DFT results

A vacancy on the Ca sublattice in alpha-calcium difluoride was studied in r2SCAN with HSE06 band edges, where its transition level above valence band (+1/0) equals 1.18 eV, its transition level below conduction band (+1/0) equals 8.27 eV, its transition level above valence band (0/-1) equals 1.54 eV, its transition level below conduction band (0/-1) equals 7.91 eV, its transition level above valence band (-1/-2) equals 1.93 eV and its transition level below conduction band (-1/-2) equals 7.52 eV.

An Er dopant on a Na site in NaRhZrO4 (Imma) was studied in DFT-HSE06 (remark: 4f levels left out), where its transition level above valence band (+2/0) equals 1.58 eV, its transition level below conduction band (+2/0) equals 1.50 eV, its transition level above valence band (0/-1) equals 2.00 eV and its transition level below conduction band (0/-1) equals 1.08 eV.

Within DFT-HSE06, Ga on the Ag site in Ag2GaAlSe4 (I-4) (site 2a at 0 0 0) (remark: further charges may be stable) is found to have a transition level above valence band (+2/+1) of 1.14 eV, a transition level below conduction band (+2/+1) of 0.75 eV, a transition level above valence band (+1/0) of 1.20 eV and a transition level below conduction band (+1/0) of 0.68 eV.

Within DFT-HSE06, a Cd dopant on a Ga site adjacent to a vacancy on the Ga sublattice in gallium mononitride (GaN) (remark: Cd_Ga–v_Ga(0) can rearrange into a lower defect; the host may rearrange around Cd_Ga–v_Ga(0); Cd_Ga–v_Ga can rearrange into a lower defect) is found to have a transition level above valence band (0/-2) of 1.72 eV and a transition level below conduction band (0/-2) of 1.48 eV.

C on the Si site adjacent to C on the Si site in 4H-carborundum (P63mc) was studied in DFT-r2SCAN, where its transition level above valence band (+2/+1) equals -0.32 eV and its transition level above valence band (+1/0) equals -0.02 eV.

Mg on Al's site in alpha-CaAlF5 (C2/c) was studied in r2SCAN with HSE06 band edges (remark: further charges may be stable), where its transition level above valence band (0/-1) equals 3.28 eV and its transition level below conduction band (0/-1) equals 6.35 eV.

A Si dopant on a Ga site in InGaAs2 (I-42d) was studied in r2SCAN+rVV10 with HSE06 band edges (remark: further charges may be stable), where its transition level above valence band (+1/0) equals 0.86 eV and its transition level below conduction band (+1/0) equals 0.00 eV.

Ti on Al's site in α-AlF3 (R-3c) was studied in r2SCAN with HSE06 band edges, where its transition level above valence band (+1/0) equals 5.33 eV, its transition level below conduction band (+1/0) equals 5.18 eV, its transition level above valence band (0/-1) equals 8.69 eV and its transition level below conduction band (0/-1) equals 1.82 eV.